Task: estimate the hybrid DFT (HSE06) result for beta-Sn3N4.
Answer: cell volume V 231.2 Å³ and number of formula units Z 2

Task: estimate the DFT (PBE) result for marcasite FeS2.
Answer: conventional cell volume 81.27 Å³ and number of atoms in the cell 6

Task: estimate the r2SCAN+rVV10 result for TaPdTe5 (Cmcm, No. 63).
Answer: unit-cell volume (28 atoms) 786.8 Å³ and volume per atom 28.10 Å³

Task: estimate the SevenNet-0 (machine-learned potential) result for cubic V4GaS8.
Answer: unit cell volume 923.8 Å³ and number of atoms in the cell 52

Q: What does DFT (PBE) give for MoN (P63/mmc, No. 194)?
A: The unit cell volume is 80.85 Å³ and the number of formula units Z is 4.

Q: What does MACE-MPA-0 (machine-learned potential) give for HfZrN2 (Fdd2, No. 43)?
A: The cell volume V (64 atoms) is 764.3 Å³.

Q: What does PET-OMat-S (machine-learned potential) give for Co3Ni5 (P2/m, No. 10)?
A: The unit-cell volume (Z = 1) is 86.31 Å³.

Q: What does SevenNet-0 (machine-learned potential) give for Sc3NiAl5 (P-62m, No. 189)?
A: The unit cell volume (9 atoms) is 159.1 Å³.

Q: What does DFT (r2SCAN) give for LuCo3B2 (P6/mmm, No. 191)?
A: The volume of the unit cell is 62.64 Å³, the number of atoms in the cell is 6 and the volume per atom is 10.44 Å³.

Q: What does DFT (r2SCAN) give for AuAg (Pmmn)?
A: The cell volume V (4 atoms) is 69.83 Å³ and the volume per atom is 17.46 Å³.

Q: What does rSCAN give for 2H-Ge?
A: The unit-cell volume is 91.36 Å³, the number of atoms in the cell is 4 and the volume per atom is 22.84 Å³.

Q: What does DFT (r2SCAN) give for ZnHfN2 (R-3m, No. 166)?
A: The volume of the conventional unit cell (hexagonal axes) is 165.5 Å³, the number of formula units Z is 3 and the volume per atom is 13.79 Å³.

Task: estimate the r2SCAN+rVV10 result for BaScPt2Bi2 (P3m1, No. 156).
Answer: unit cell volume (12 atoms) 324.1 Å³

Task: estimate the DFT (r2SCAN) result for Sr2Na2NiO2Se2 (I4/mmm, No. 139) (remark: doubtful).
Answer: cell volume V (18 atoms) 342.7 Å³

Q: What does PET-OMAD-S (machine-learned potential) give for CdZn3S2Se2 (P3m1, No. 156)?
A: The conventional cell volume is 177.0 Å³ and the number of atoms in the cell is 8.

Task: estimate the DFT (PBEsol) result for Ca2AgSn (Fm-3m, No. 225).
Answer: unit cell volume (Z = 4) 409.2 Å³

Q: What does hybrid DFT (HSE06) give for Ta2CrCo (I4/mmm)?
A: The unit cell volume (8 atoms) is 117.0 Å³.

Q: What does EAM (force field) give for Au2CuAg5 (I4/mmm, No. 139)?
A: The unit cell volume is 260.7 Å³ and the number of atoms in the cell is 16.

Task: estimate the PET-MAD-S 1.6 (machine-learned potential) result for Mg4TeSeS10 (P-1, No. 2).
Answer: volume of the unit cell (16 atoms) 343.9 Å³

Task: estimate the MACE-MPA-0 (machine-learned potential) result for Pd2AuSbSn (P3m1, No. 156).
Answer: unit cell volume 101.5 Å³ and number of formula units Z 1

Q: What does DFT (r2SCAN) give for CuAsF6 (R-3, No. 148)?
A: The unit cell volume (hexagonal axes) is 309.8 Å³ and the number of atoms in the cell is 24.

Q: What does optPBE-vdW give for WSeTe (C2/m)?
A: The unit cell volume is 301.7 Å³ and the number of formula units Z is 4.

Q: What does DFT (r2SCAN) give for Bi7SbP6Se2 (Cm, No. 8)?
A: The cell volume V (32 atoms) is 855.0 Å³ and the volume per atom is 26.72 Å³.

Q: What does r2SCAN+rVV10 give for Tl2CdSnTe4 (I-42m, No. 121)?
A: The volume of the conventional unit cell (Z = 2) is 522.6 Å³ and the volume per atom is 32.66 Å³.